{"formula": "CaNb4O11", "sg": "P6322", "xc": "r2SCAN", "net magnetic moment [μB per formula unit]": 0.00}
{"formula": "Co3Ag2Cu3", "sg": "P3m1", "xc": "r2SCAN+rVV10", "remark": "another spin order may be lower", "total magnetic moment [μB/formula unit]": 5.57}
{"formula": "Ca3YNi6", "sg": "Amm2", "xc": "r2SCAN", "total spin moment [μB per formula unit]": 0.00}
{"formula": "La2Pt3Al", "sg": "R-3m", "xc": "PBE", "magnetic moment [μB per formula unit]": 0.00}
{"formula": "Co3CuAl2", "sg": "P4mm", "xc": "PBEsol", "remark": "another spin order may be lower", "net moment [μB/formula unit]": 2.50}
{"formula": "Nb2Co", "sg": "P-3m1", "xc": "vdW-DF-C09", "remark": "another spin order may be lower", "magnetic moment [μB per formula unit]": 1.01}
{"formula": "SrCaN", "sg": "R3m", "xc": "r2SCAN", "total spin moment [μB per formula unit]": 0.00}
{"formula": "Li3MgBi2", "sg": "I-42d", "xc": "r2SCAN", "net magnetic moment per formula unit [μB]": 0.00}
{"formula": "YInRu2O7", "sg": "Imma", "xc": "BLYP", "remark": "not the ground state", "total magnetic moment [μB/formula unit]": 3.27}
{"formula": "Cu2CdSnTe3S", "sg": "Cm", "xc": "r2SCAN", "total magnetic moment [μB per formula unit]": 0.00}
{"formula": "KTlLa4O4Te3", "sg": "I4mm", "xc": "PBEsol", "net moment [μB per formula unit]": 0.00}
{"formula": "Lu2UO6", "sg": "Immm", "xc": "r2SCAN", "magnetic moment [μB per formula unit]": 0.00}
{"formula": "Nd3SrN", "sg": "Pm-3m", "xc": "HISS", "remark": "doubtful: the cells may be in different spin or electronic states, so their differences needn't come from the stated change; another spin order may be lower", "net moment [μB per formula unit]": 11.31}
{"formula": "B3 BeSe", "xc": "r2SCAN", "net moment per formula unit [μB]": 0.00}
{"formula": "CaTm4C2O3", "sg": "R-3m", "xc": "r2SCAN", "remark": "4f moments left out", "magnetic moment [μB/formula unit]": 0.00}
{"formula": "CsSr3Cu11AuO16", "sg": "C2/m", "xc": "HSE06", "remark": "the magnetic order is undecided", "total magnetic moment [μB/formula unit]": 0.00}
{"formula": "Hf3ZnN", "sg": "Cmcm", "xc": "r2SCAN", "total spin moment [μB/formula unit]": 0.00}
{"formula": "RbRaBaPt", "sg": "P3m1", "xc": "r2SCAN+rVV10", "magnetic moment per formula unit [μB]": 0.00}
{"formula": "NiAl3SiN5", "sg": "P-42m", "xc": "r2SCAN", "net moment per formula unit [μB]": 0.00}
{"formula": "Ca2FeBiO6", "sg": "C2/m", "xc": "PBEsol", "remark": "not the ground state", "net magnetic moment [μB per formula unit]": 2.92}
{"formula": "Mn2Fe3Pt2Co", "sg": "Pmm2", "xc": "HSE06", "remark": "another spin order may be lower", "total spin moment per formula unit [μB]": 20.15}
{"formula": "Ba4Fe3HfO12", "sg": "Im-3", "xc": "r2SCAN", "magnetic moment [μB per formula unit]": 12.0}
{"formula": "Ag3RuCl6", "sg": "C2", "xc": "r2SCAN+rVV10", "magnetic moment per formula unit [μB]": 0.00}
{"formula": "LaAc3Fe2Ga2O12", "sg": "R32", "xc": "r2SCAN", "total magnetic moment per formula unit [μB]": 0.00}